DFT results

With revPBE, we obtain for ordered Mg0.5Zn0.5F2 [Cmmm] a conventional cell volume (12 atoms) of 146.5 Å³.
With r2SCAN, we obtain for Y4Ni13C4 [Cmmm] a cell volume V (Z = 2) of 532.6 Å³.
With r2SCAN, we obtain for Co6HfSc5 [Cmmm] a unit cell volume (24 atoms) of 371.8 Å³ and a volume per atom of 15.49 Å³.
Calculations on Mn4Rh4Bi3Sb [P-43m] with HSE06 yield a unit-cell volume of 242.9 Å³ and a number of atoms in the cell of 12.
Calculations on CuHf4Mn3 [Pmmm] with r2SCAN yield a unit cell volume (Z = 1) of 138.1 Å³.
With PBEsol, we obtain for YTiSb [P4/nmm] a unit-cell volume of 135.0 Å³ and a number of formula units Z of 2.
Calculations on Na2RuH6 [Cmcm] with r2SCAN yield a cell volume of 312.1 Å³, a number of formula units Z of 4 and a volume per atom of 8.670 Å³.
Calculations on CaO2 [I41/amd] with MACE-MPA-0 (machine-learned potential) yield a cell volume of 199.7 Å³, a number of formula units Z of 4 and a volume per atom of 16.64 Å³.
With r2SCAN+rVV10, we obtain for Bi5S7 [C2/m] a volume of the unit cell of 616.6 Å³ and a number of formula units Z of 2.
Calculations on titanium orthosilicate [Pnma] with r2SCAN yield a cell volume of 544.1 Å³ and a number of atoms in the cell of 24.
With r2SCAN, we obtain for Ba3ZrO5 [P4/ncc] a conventional cell volume (36 atoms) of 711.4 Å³.
Calculations on CoMn3 [P-4m2] with MACE-MPA-0 (machine-learned potential) yield a unit cell volume of 43.42 Å³ and a number of atoms in the cell of 4.
With r2SCAN, we obtain for Ag2Th [P6/mmm] a cell volume (Z = 1) of 68.67 Å³.
Calculations on Au2Cu2SbSn [R3m] with LDA yield a unit cell volume (hexagonal axes) of 347.4 Å³ and a number of atoms in the cell of 18.
With LDA, we obtain for InPdSc [Cmcm] a unit cell volume of 216.2 Å³ and a number of atoms in the cell of 12.
With SevenNet-l3i5 (machine-learned potential), we obtain for AlMn2Ta [Fm-3m] a cell volume V (Z = 4) of 215.2 Å³.
With PBEsol, we obtain for Mg2RuH6 [Fm-3m] a volume of the conventional unit cell of 284.6 Å³, a number of atoms in the cell of 36 and a volume per atom of 7.907 Å³.
Calculations on As4Te5 [P21/m] with r2SCAN+D3(BJ) yield a volume of the conventional unit cell of 594.4 Å³, a number of atoms in the cell of 18 and a volume per atom of 33.02 Å³.
Calculations on niobium germanium carbide MAX phase with HSE03 yield a volume of the conventional unit cell (Z = 2) of 113.4 Å³ and a volume per atom of 14.18 Å³.
Calculations on CsNbO6Te [P312] with HSE06 yield a volume of the conventional unit cell of 164.9 Å³ and a number of atoms in the cell of 9.
With PET-MAD-S 1.6 (machine-learned potential), we obtain for lutetium(III) selenide [R-3c] a cell volume (hexagonal axes, Z = 6) of 813.7 Å³.
Calculations on Si3GeC4 [P-43m] with PBEsol yield a volume of the unit cell of 85.74 Å³ and a number of atoms in the cell of 8.
With PBE, we obtain for SnGe3 [Pmn21] a unit cell volume (8 atoms) of 214.3 Å³.
Calculations on strontium zinc oxide [R-3m] with LDA+U yield a unit cell volume (hexagonal axes, 12 atoms) of 209.6 Å³.